Calculated properties

Q: What does r2SCAN+U+rVV10 give for V₃O₇ (Pmmn) (absolute temperature 300 K)?
A: The lattice thermal conductivity (a) is 10 W/(m K), the lattice thermal conductivity (b) is 8.0 W/(m K) and the lattice thermal conductivity (c) is 3.9 W/(m K).

Task: estimate the r²SCAN result for BaY₂Si₂O₇F₂ (P-1) (absolute temperature 600 K).
Answer: lattice thermal conductivity (a) 1.7 W/(m K), lattice thermal conductivity (b) 2.0 W/(m K) and lattice thermal conductivity (c) 1.9 W/(m K)